{"formula": "C16H12CdO5", "sg": "P2/c, no. 13", "xc": "r2SCAN+rVV10", "electron density of states mass [m_e]": 3.4, "effective density of conduction states at 300 K [per cm³]": 1.6e+20, "distance to the next conduction band [eV]": 0.24, "hole mass [m_e]": 2.9, "hole density of states mass [m_e]": 2.7, "effective density of valence states at 300 K [per cm³]": 1.1e+20}
{"formula": "La2NiPtO6", "sg": "C2/m", "xc": "r2SCAN+U", "electron density of states mass [m_e]": 4.8, "effective density of conduction states at 300 K [per cm³]": 2.7e+20, "distance to the next conduction band of its spin [eV]": 0.18, "hole mass [m_e]": 2.0, "hole density of states mass [m_e]": 1.9, "effective density of valence states at 300 K [per cm³]": 6.5e+19}
{"formula": "half-Heusler LuNiBi", "xc": "r²SCAN", "electron density of states mass [m_e]": 2.7, "effective density of conduction states at 300 K [per cm³]": 1.1e+20, "distance to the next conduction band [eV]": 1.30, "hole mass [m_e]": 0.24, "hole density of states mass [m_e]": 0.75, "effective density of valence states at 300 K [per cm³]": 1.6e+19}
{"formula": "C9H14O2", "sg": "P2_1, no. 4", "xc": "r2SCAN+rVV10", "electron density of states mass [m_e]": 11, "effective density of conduction states at 300 K [per cm³]": 9.6e+20, "distance to the next conduction band [eV]": 0.00, "hole mass [m_e]": 4.8, "hole density of states mass [m_e]": 7.0, "effective density of valence states at 300 K [per cm³]": 4.6e+20}
{"formula": "Na4PbSi2Se6", "sg": "C2, no. 5", "xc": "r2SCAN+rVV10", "electron density of states mass [m_e]": 1.3, "effective density of conduction states at 300 K [per cm³]": 3.7e+19, "distance to the next conduction band [eV]": 0.44, "hole mass [m_e]": 1.2, "hole density of states mass [m_e]": 2.6, "effective density of valence states at 300 K [per cm³]": 1.1e+20}
{"formula": "YbAlAsO", "sg": "Pmc21", "xc": "r²SCAN", "electron density of states mass [m_e]": 0.81, "effective density of conduction states at 300 K [per cm³]": 1.8e+19, "distance to the next conduction band [eV]": 0.18, "hole mass [m_e]": 10, "hole density of states mass [m_e]": 11, "effective density of valence states at 300 K [per cm³]": 8.7e+20}
{"formula": "RbAgS", "sg": "P63/mmc", "xc": "r2SCAN+rVV10", "electron density of states mass [m_e]": 0.17, "effective density of conduction states at 300 K [per cm³]": 1.8e+18, "distance to the next conduction band [eV]": 1.09, "hole mass [m_e]": 0.48, "hole density of states mass [m_e]": 1.4, "effective density of valence states at 300 K [per cm³]": 4e+19}
{"formula": "kesterite-type Cu2ZnGeS4", "xc": "r²SCAN", "electron density of states mass [m_e]": 0.20, "effective density of conduction states at 300 K [per cm³]": 2.3e+18, "distance to the next conduction band [eV]": 1.12, "hole mass [m_e]": 0.93, "hole density of states mass [m_e]": 1.2, "effective density of valence states at 300 K [per cm³]": 3.1e+19}
{"formula": "CdZnO2", "sg": "P3m1, no. 156", "xc": "r²SCAN", "electron density of states mass [m_e]": 0.11, "effective density of conduction states at 300 K [per cm³]": 9.4e+17, "distance to the next conduction band [eV]": 4.68, "hole mass [m_e]": 2.2, "hole density of states mass [m_e]": 3.4, "effective density of valence states at 300 K [per cm³]": 1.5e+20}
{"formula": "C17H14FNO3", "sg": "P2_1, no. 4", "xc": "r2SCAN+rVV10", "electron density of states mass [m_e]": 15, "effective density of conduction states at 300 K [per cm³]": 1.4e+21, "distance to the next conduction band [eV]": 0.00, "hole mass [m_e]": 19, "hole density of states mass [m_e]": 12, "effective density of valence states at 300 K [per cm³]": 1e+21}
{"formula": "Na2CaPbO4", "sg": "P2/m, no. 10", "xc": "r²SCAN", "electron density of states mass [m_e]": 0.35, "effective density of conduction states at 300 K [per cm³]": 5.2e+18, "distance to the next conduction band [eV]": 4.34, "hole mass [m_e]": 3.6, "hole density of states mass [m_e]": 8.4, "effective density of valence states at 300 K [per cm³]": 6.1e+20}
{"formula": "Al2(Se2O5)(SeO3)2", "sg": "Pc, no. 7", "xc": "r²SCAN", "electron density of states mass [m_e]": 9.8, "effective density of conduction states at 300 K [per cm³]": 7.6e+20, "distance to the next conduction band [eV]": 0.00, "hole mass [m_e]": 7.3, "hole density of states mass [m_e]": 11, "effective density of valence states at 300 K [per cm³]": 8.7e+20}
{"formula": "Na2PbPuS4", "sg": "P2/m, no. 10", "xc": "r²SCAN", "electron density of states mass [m_e]": 4.9, "effective density of conduction states at 300 K [per cm³]": 2.7e+20, "distance to the next conduction band of its spin [eV]": 0.03, "hole mass [m_e]": 1.1, "hole density of states mass [m_e]": 2.0, "effective density of valence states at 300 K [per cm³]": 6.9e+19}
{"formula": "Ba3DyInS6", "sg": "R-3c", "xc": "r2SCAN+rVV10", "electron density of states mass [m_e]": 0.69, "effective density of conduction states at 300 K [per cm³]": 1.5e+19, "distance to the next conduction band [eV]": 0.21, "hole mass [m_e]": 1.7, "hole density of states mass [m_e]": 4.7, "effective density of valence states at 300 K [per cm³]": 2.5e+20}
{"formula": "YAg2ScS4", "sg": "P2/m, no. 10", "xc": "r²SCAN", "electron density of states mass [m_e]": 3.0, "effective density of conduction states at 300 K [per cm³]": 1.3e+20, "distance to the next conduction band [eV]": 0.03, "hole mass [m_e]": 0.59, "hole density of states mass [m_e]": 1.6, "effective density of valence states at 300 K [per cm³]": 5.1e+19}
{"formula": "Na4UMo4O16", "sg": "I41/a", "xc": "r2SCAN+U", "electron density of states mass [m_e]": 14, "effective density of conduction states at 300 K [per cm³]": 1.4e+21, "distance to the next conduction band of its spin [eV]": 0.00, "distance to the conduction bottom of the other spin [eV]": 0.69, "hole density of states mass [m_e]": 14, "effective density of valence states at 300 K [per cm³]": 1.3e+21}
{"formula": "Cs2CaVCl6", "sg": "Fm-3m, no. 225", "xc": "r2SCAN+U+rVV10", "electron density of states mass [m_e]": 3.8, "effective density of conduction states at 300 K [per cm³]": 1.8e+20, "distance to the next conduction band of its spin [eV]": 0.00, "hole mass [m_e]": 6.6, "hole density of states mass [m_e]": 6.4, "effective density of valence states at 300 K [per cm³]": 4e+20}
{"formula": "Li4FeRuO6", "sg": "C2, no. 5", "xc": "r2SCAN+U", "electron density of states mass [m_e]": 9.0, "effective density of conduction states at 300 K [per cm³]": 6.8e+20, "distance to the next conduction band of its spin [eV]": 0.24, "hole mass [m_e]": 5.9, "hole density of states mass [m_e]": 8.7, "effective density of valence states at 300 K [per cm³]": 6.5e+20}
{"formula": "BiIrS", "sg": "P213", "xc": "r²SCAN", "electron density of states mass [m_e]": 1.8, "effective density of conduction states at 300 K [per cm³]": 6e+19, "distance to the next conduction band [eV]": 0.00, "hole mass [m_e]": 0.48, "hole density of states mass [m_e]": 2.5, "effective density of valence states at 300 K [per cm³]": 9.8e+19}
{"formula": "Ba2Mn2AlF11", "sg": "P3_2, no. 145", "xc": "r2SCAN+U", "electron density of states mass [m_e]": 0.40, "effective density of conduction states at 300 K [per cm³]": 6.3e+18, "distance to the next conduction band of its spin [eV]": 0.41, "distance to the conduction bottom of the other spin [eV]": 0.07, "hole density of states mass [m_e]": 13, "effective density of valence states at 300 K [per cm³]": 1.2e+21}
{"formula": "C5H6F6O2", "sg": "P1, no. 1", "xc": "r2SCAN+rVV10", "electron density of states mass [m_e]": 1.6, "effective density of conduction states at 300 K [per cm³]": 5e+19, "distance to the next conduction band [eV]": 0.15, "hole mass [m_e]": 26, "hole density of states mass [m_e]": 13, "effective density of valence states at 300 K [per cm³]": 1.2e+21}
{"formula": "Sr2(CN2)Cl2", "sg": "C2/m", "xc": "r²SCAN", "electron density of states mass [m_e]": 0.50, "effective density of conduction states at 300 K [per cm³]": 8.9e+18, "distance to the next conduction band [eV]": 0.66, "hole mass [m_e]": 3.8, "hole density of states mass [m_e]": 7.6, "effective density of valence states at 300 K [per cm³]": 5.3e+20}
{"formula": "Sr2AsI", "sg": "R-3m, no. 166", "xc": "r2SCAN+rVV10", "electron density of states mass [m_e]": 1.0, "effective density of conduction states at 300 K [per cm³]": 2.6e+19, "distance to the next conduction band [eV]": 1.43, "hole mass [m_e]": 2.6, "hole density of states mass [m_e]": 4.0, "effective density of valence states at 300 K [per cm³]": 2e+20}
{"formula": "C13H13BrF3NO5", "sg": "P-1", "xc": "r2SCAN+rVV10", "electron density of states mass [m_e]": 7.8, "effective density of conduction states at 300 K [per cm³]": 5.4e+20, "distance to the next conduction band [eV]": 0.01, "hole mass [m_e]": 21, "hole density of states mass [m_e]": 10, "effective density of valence states at 300 K [per cm³]": 8.5e+20}
{"formula": "Li3Nd2SmTe6", "sg": "C2/m, no. 12", "xc": "r2SCAN+rVV10", "electron density of states mass [m_e]": 1.0, "effective density of conduction states at 300 K [per cm³]": 2.6e+19, "distance to the next conduction band [eV]": 0.39, "hole mass [m_e]": 0.52, "hole density of states mass [m_e]": 0.95, "effective density of valence states at 300 K [per cm³]": 2.3e+19}
{"formula": "Rb4BeBr6", "sg": "Cm", "xc": "r2SCAN+rVV10", "electron density of states mass [m_e]": 0.39, "effective density of conduction states at 300 K [per cm³]": 6e+18, "distance to the next conduction band [eV]": 1.75, "hole mass [m_e]": 9.1, "hole density of states mass [m_e]": 13, "effective density of valence states at 300 K [per cm³]": 1.2e+21}
{"formula": "double perovskite Y2NiMnO6", "xc": "r2SCAN+U", "electron density of states mass [m_e]": 2.7, "effective density of conduction states at 300 K [per cm³]": 1.1e+20, "distance to the next conduction band of its spin [eV]": 0.00, "distance to the conduction bottom of the other spin [eV]": 0.82, "hole mass [m_e]": 2.1, "hole density of states mass [m_e]": 1.8}
{"formula": "Ba2BiAlO6", "sg": "Fm-3m", "xc": "r²SCAN", "electron density of states mass [m_e]": 0.14, "effective density of conduction states at 300 K [per cm³]": 1.3e+18, "hole mass [m_e]": 1.9, "hole density of states mass [m_e]": 6.3, "effective density of valence states at 300 K [per cm³]": 4e+20, "distance to the next valence band [eV]": 0.00}
{"formula": "TlSr2CoO5", "sg": "Cmc2_1, no. 36", "xc": "r2SCAN+U", "electron density of states mass [m_e]": 0.58, "effective density of conduction states at 300 K [per cm³]": 1.1e+19, "distance to the next conduction band of its spin [eV]": 0.18, "hole mass [m_e]": 5.2, "hole density of states mass [m_e]": 7.1, "effective density of valence states at 300 K [per cm³]": 4.7e+20}
{"formula": "AgBi2CuSe4", "sg": "Pmn21", "xc": "r2SCAN+rVV10", "electron density of states mass [m_e]": 1.3, "effective density of conduction states at 300 K [per cm³]": 3.6e+19, "distance to the next conduction band [eV]": 0.19, "hole mass [m_e]": 0.63, "hole density of states mass [m_e]": 1.1, "effective density of valence states at 300 K [per cm³]": 3e+19}
{"formula": "BaNi3(P2O7)2", "sg": "P2_1/c, no. 14", "xc": "r2SCAN+U", "electron density of states mass [m_e]": 28, "effective density of conduction states at 300 K [per cm³]": 3.8e+21, "distance to the next conduction band of its spin [eV]": 0.00, "hole mass [m_e]": 8.8, "hole density of states mass [m_e]": 6.6, "effective density of valence states at 300 K [per cm³]": 4.3e+20}
{"formula": "KNaSnS3", "sg": "Cmcm, no. 63", "xc": "r2SCAN+rVV10", "electron density of states mass [m_e]": 0.45, "effective density of conduction states at 300 K [per cm³]": 7.6e+18, "distance to the next conduction band [eV]": 0.41, "hole mass [m_e]": 1.5, "hole density of states mass [m_e]": 3.2, "effective density of valence states at 300 K [per cm³]": 1.5e+20}